Crystal & Symmetry & Case & Method & Result \\
\hline
tetragonal MgCoGe & P4/nmm & - & PBEsol+DMFT & largest long-lived d-shell local moment in the paramagnetic state 0.153 μB; maximum equal-time d-shell moment 1.368 μB; ratio of the quasiparticle effective mass to the band mass 1.283 \\
triclinic BaBS₃ & P1 & - & r2SCAN+rVV10 & incompressibility 20 GPa \\
rhombohedral Sb₂TeS₂ & R-3m & - & r2SCAN+rVV10 & calculated monolayer band gap 1.24 eV; calculated Eg,dir (monolayer) 1.37 eV; calculated monolayer bandgap with SOC 1.12 eV \\
cubic WVNbTi & F-43m & pressure: 6 GPa & DFT (r2SCAN) & density of states within about 0.2 eV of the Fermi energy 1.554 states/eV per atom; Fermi-surface average of vF 3.993 10⁵ m/s \\
trigonal W₄NiS₈ & P-3m1 & - & hybrid DFT (HSE06) & calculated VBM–CBM gap 0.64 eV \\
pseudobrookite-type trititanium pentoxide & - & - & r2SCAN+U & maximum local moment m_max 0.69 μB; magnetisation μ0M 0.00 T; FM stabilisation energy against the most favourable competing order -3 meV per magnetic atom \\
monoclinic TiAlCa₂O₆ & P2₁/c & - & DFT (r2SCAN) & calculated total gap width in the non-metallic spin channel 4.01 eV \\
Fdd2 PdF4(010) on P21/c ZrO2(110) & - & - & r2SCAN+rVV10 & smallest cross-interface atomic separation 2.14 Å \\